First-principles data

N on O's site next to Si on Zr's site in monoclinic ZrO2 (P21/c) was studied in hybrid DFT (HSE06) (remark: N_O–Si_Zr(+5) can rearrange into a lower defect; N_O–Si_Zr(+5) may not be converged), where its net spin moment (charge +5) equals 0 μB.
A Sr substitutional on Hf next to a Ta substitutional on Hf in ferroelectric orthorhombic hafnia was studied in hybrid DFT (HSE06) (remark: the host may rearrange around Sr_Hf–Ta_Hf(+2)), where its net spin moment (charge +2) equals 1 μB.
A Cl substitutional on O next to an Al monovacancy in corundum (aluminum oxide) was studied in hybrid DFT (HSE06) (remark: Cl_O–v_Al(+3) can rearrange into a lower defect; Cl_O–v_Al can rearrange into a lower defect; another spin is within 0.1 eV), where its net spin moment (charge +3) equals 1 μB.
Within hybrid DFT (HSE06), an In substitutional on Ga next to a N monovacancy in wurtzite gallium(III) nitride is found to have a net spin moment (charge +3) of 0 μB, a net spin moment (charge +2) of 1 μB, a net spin moment (charge +1) of 0 μB and a net spin moment (charge 0) of 1 μB.